First-principles data

Q: What does r²SCAN, intrinsic part, bands filled at 300 K give for Hf4Ta8Sb3As (space group Cm)?
A: The σSH (r2SCAN) is -842 ħ/e S/cm and the r²SCAN intrinsic SHC for a spin current polarized along its flow direction is 429 ħ/e S/cm.

Q: What does r²SCAN, intrinsic part, bands filled at 300 K give for tetragonal Al2PaGe (space group P4/mmm)?
A: The σSH (r2SCAN) is -90 ħ/e S/cm and the r²SCAN intrinsic SHC for a spin current polarized along its flow direction is 1 ħ/e S/cm.

Q: What does r²SCAN, intrinsic part, bands filled at 300 K give for orthorhombic ReBiO4 (space group Cmcm)?
A: The σSH (r2SCAN) is -18 ħ/e S/cm and the r²SCAN intrinsic SHC for a spin current polarized along its flow direction is 32 ħ/e S/cm.